Simulation summary

Task: estimate the r2SCAN result for LiCu$_3$Ge (lithium copper germanide) (space group #11).
Answer: formation enthalpy -0.1 eV per atom

Task: estimate the r2SCAN result for Y$_2$AuSi (yttrium gold silicide) (space group #11).
Answer: average interband dielectric loss factor ε″ over the 800–2500 nm band 19

Q: What does r2SCAN give for Sc2PdGe3 (space group Cm)?
A: The volume is 18 Å3/atom.

Q: What does HSE06 give for CuCoZrS$_4$ (copper cobalt zirconium sulfide) (space group #74)?
A: The theoretical minimum direct energy gap is 0.86 eV and the theoretical electronic band gap E$_g$ with SOC included is 0.86 eV.

Q: What does PBEsol give for V2InC (space group P63/mmc)?
A: The formation enthalpy is -0.4 eV per atom.

Q: What does HSE06 give for KBaCeTaO6 (space group F-43m)?
A: The theoretical energy band gap is 3.9 eV.

Q: What does r2SCAN give for SrPd2Sn3 (space group C2/m)?
A: The electronic density of states N(E$_F$) with SO coupling is 0.33 per eV per atom.

Q: What does r2SCAN give for NbV$_8$Mo$_3$ intermetallic (space group #156)?
A: The volume is 14 Å3/atom.

Task: estimate the r2SCAN result for Ag1 Ge1 La3 S7 (space group #173) (calculated at 300 K).
Answer: a-axis phonon thermal conductivity κ$_{ph}$ 1.6 W/(m·K), κ$_L$ along b 1.6 W/(m·K) and lattice thermal conductivity along the c axis 3.3 W/(m·K)

Q: What does r2SCAN+rVV10 with HSE06 band edges give for hydrogen at an interstitial site ($\mathrm{H_{i}}$) in Ag1 Cd1 Cu1 Se4 Sn1 (space group #82)?
A: The (1+/0) charge transition level above the VBM is 0.61 eV and the (1+/0) charge transition level below the CBM is 0.01 eV.

Task: estimate the r2SCAN+U+rVV10 shifted to the HSE06 gap result for CsMnICl2 (space group R-3m).
Answer: direct optical absorption onset E$_{onset}$ at 1 μm⁻¹ 4.06 eV, theoretical blueshift of the absorption onset from the bandgap 0.00 eV, direct optical absorption onset E$_{onset}$ at 10 μm⁻¹ 4.24 eV, coefficient of direct absorption for 589 nm light 0.00 per μm and theoretical maximum power conversion efficiency of a 0.5 μm thick solar cell from direct absorption 0.0 %

Task: estimate the r2SCAN result for TiVW$_2$ intermetallic (space group #216).
Answer: volume-specific absorption cross-section σ$_{abs}$/V of a small sphere in H₂O (400–700 nm) 12 μm²/μm³ and volume-specific absorption cross-section σ$_{abs}$/V of a small sphere in H₂O (700–1350 nm) 5.2 μm²/μm³

Q: What does r2SCAN give for HfRuSn intermetallic (space group #189)?
A: The ρλ figure of merit along the worst transport axis is 82.1 ×10⁻¹⁶ Ω m².

Q: What does r2SCAN+rVV10 with HSE06 band edges give for a film of cubic MgTe$_2$(110) on orthorhombic ScAlO$_3$(100)?
A: The hole barrier from MgTe$_2$ into ScAlO$_3$ is 3.81 eV and the electron barrier from ScAlO$_3$ into MgTe$_2$ is -0.98 eV.

Task: estimate the r2SCAN+U result for Ca2NiMnO6 (space group P312).
Answer: bulk modulus divided by modulus of rigidity 2.03, longitudinal sound velocity v$_L$ 7.12 km/s, transverse speed of sound 3.89 km/s, mean sound velocity v$_m$ 4.33 km/s, Debye temperature (Θ$_D$) 557 K and minimum lattice thermal conductivity 1.5 W/(m·K)

Task: estimate the r2SCAN+rVV10 result for an orthorhombic Nb$_3$B$_4$(001)/cubic BP(110) junction (remark: this method failed a lab check: work of separation).
Answer: work of separation per unit area 3.49 J m-2

Task: estimate the HSE06 result for CaMg2Ga2N4 (space group Cm).
Answer: theoretical energy band gap 2.9 eV

Q: What does r2SCAN+U and HSE06 give for Sr$_6$Mn$_5$O$_{15}$ (strontium manganese oxide) (space group #155)?
A: The maximum e$_{33}$ over all directions is 0.18 C/m2, the largest longitudinal piezoelectric charge coefficient is 1.6 pC/N, the largest shear piezoelectric strain coefficient is 3.4 pC/N, the magnitude of the piezoelectric charge constant under hydrostatic pressure is 0.0 pC/N, the maximum g$_{33}$ over all directions is 12.1 mV m/N and the square of the maximum thickness-mode electromechanical coupling factor is 0.1 %.

Q: What does r2SCAN+rVV10 give for a (10$\bar{2}$) slab of Sr$_2$HfS$_4$ (strontium hafnium sulfide) (space group #14)?
A: The γ$_{surf}$ is 0.7 J m-2.

Q: What does vdW-DF-cx give for neutral antisite zinc on the zirconium sublattice (ZnZr) (site 2 of 2) in ScZr$_4$Zn$_5$ intermetallic (space group #123) (40-atom supercell, referenced to the pure elements) (remark: doubtful: it includes the strain energy of another functional's geometry)?
A: The defect formation enthalpy ΔH$_f$ is 0.5 eV.

Task: estimate the r2SCAN result for ZnAl$_2$B$_6$ (zinc aluminum boride) (space group #191) (lattice parameters set to MgAl$_2$B$_6$ values).
Answer: density of states within about 0.2 eV of the Fermi energy 0.092 states/eV per atom

Task: estimate the HSE06 result for a substitutional carbon impurity at the phosphorus site (CP) in P2 Pt1 Si3 (space group #1) (position 1a, x/a = 0.94, y/b = 0.56, z/c = 0.6).
Answer: (0/1-) charge transition level above the VBM 0.01 eV and (0/1-) charge transition level below the CBM 1.00 eV

Q: What does r2SCAN+rVV10 give for Ba6Sn2OS (space group Fm-3m)?
A: The Im ε$_{inter}$ at ħω = 3 eV is 9.0 and the Im ε$_{inter}$ at ħω = 5 eV is 3.4.

Task: estimate the r2SCAN result for Mg$_5$Pt$_4$Sn intermetallic (space group #123).
Answer: ω$_p$ 6.32 eV, rms band velocity at the Fermi level 10.9 ×10⁵ m/s, ρ$_0$ × λ 14.2 ×10⁻¹⁶ Ω m², smallest intraband plasma frequency 5.72 eV, maximum plasma energy ħω_p 6.60 eV and resistivity–mean free path product along the best axis 13.5 ×10⁻¹⁶ Ω m²

Q: What does r2SCAN give for Sc2Ni2Au (space group P4/mbm)?
A: The ω$_p$ is 4.04 eV, the rms band velocity at the Fermi level is 3.69 ×10⁵ m/s, the ρ$_0$ × λ is 12.2 ×10⁻¹⁶ Ω m², the smallest intraband plasma frequency is 4.01 eV, the maximum plasma energy ħω_p is 4.11 eV and the resistivity–mean free path product along the best axis is 12.2 ×10⁻¹⁶ Ω m².

Task: estimate the r2SCAN result for SrMg$_2$MoN$_4$ (strontium magnesium molybdenum nitride) (space group #31) (calculated at 600 K).
Answer: a-axis phonon thermal conductivity κ$_{ph}$ 5.4 W/(m·K), κ$_L$ along b 2.9 W/(m·K) and lattice thermal conductivity along the c axis 3.8 W/(m·K)

Task: estimate the r2SCANh result for GaRuO$_4$ (gallium ruthenium oxide) (space group #109).
Answer: volume 10 Å3/atom

Q: What does r2SCAN give for K3 Lu3 S2 Se4 (space group #12)?
A: The formation enthalpy is -2.0 eV per atom.

Q: What does r2SCAN+rVV10 with dielectric-dependent hybrid r2SCAN band edges give for a film of tetragonal AlInP$_2$(112) [zincblende (110)] on tetragonal InGaAs$_2$(112) [zincblende (110)] (remark: not checked against measurements)?
A: The hole barrier from AlInP$_2$ into InGaAs$_2$ is -0.87 eV and the electron barrier from InGaAs$_2$ into AlInP$_2$ is 0.92 eV.

Q: What does HSE06 give for Ge7 Mn1 O16 (space group #65)?
A: The theoretical electronic band gap E$_g$ with SOC included is 3.21 eV and the energy above the convex hull of competing phases is 1 meV/atom.

Q: What does r2SCAN give for SrAg$_2$ZnAl intermetallic (space group #44)?
A: The number of electrons in occupied 4d states per Ag atom is 9.8, the barycentre of the filled part of the Ag 4d band referenced to the Fermi energy is -5.13 eV, the number of electrons in occupied 3d states per Zn atom is 10, the barycentre of the filled part of the Zn 3d band referenced to the Fermi energy is -7.48 eV, the number of electrons in occupied 3p states per Al atom is 3.0 and the barycentre of the filled part of the Al 3p band referenced to the Fermi energy is -2.33 eV.

Q: What does r2SCAN+rVV10 give for Cs2KAlBi2 (space group Ibam)?
A: The energy separation between the two highest valence bands is 0.08 eV.